First-principles data

| Formula | Case | Method | Minimum energy found with respect to the nearest pair for charge -3 and defect–defect distance 4.6 Å [eV] | Minimum energy found with respect to the nearest pair for charge -3 and defect–defect distance 4.92 Å [eV] |
|---|---|---|---|---|
| m-HfO$_{2}$ | $\mathrm{N_{O}}$–$\mathrm{Mg_{Hf}}$ center | r²SCAN | -0.40 | -0.45 |